DFT results

crystal	space group	theory	remark	result
Cr5NiTe8	P2/m	DFT (r2SCAN)	another spin order may be lower	total magnetic moment per formula unit 17.76 μB
NiSi3P4	I-42m	r2SCAN+rVV10	-	net magnetic moment 0.00 μB/formula unit
MoReO6	Fm-3m	DFT (PBE)	-	magnetic moment 0.00 μB per formula unit
TiWMo6Co8Si8	Pm	DFT (r2SCAN)	-	total magnetic moment 0.00 μB per formula unit
Ac2PtHg2Tl2In4	P4/mmm	DFT (r2SCAN)	-	total spin moment per formula unit 0.00 μB
Li4CdO3	R-3m	DFT (r2SCAN)	-	net magnetic moment 0.00 μB per formula unit
ThAgIn	P63mc	DFT (PBE)	-	total spin moment 0.00 μB/formula unit
cubic perovskite LaCuO3	-	r2SCAN+U	-	magnetic moment per formula unit 0.00 μB
K2NiF4-type Sr2MnO4	-	rSCAN	-	total spin moment per formula unit 0.00 μB
K3BiV2O8	P-3m1	DFT (r2SCAN)	-	net moment 0.00 μB per formula unit
K2Hf3O6(O2)	Pmmn	r2SCAN0	-	total magnetic moment per formula unit 0.00 μB
LiScSiO4	Cmcm	DFT (PBE)	-	net moment 0.00 μB per formula unit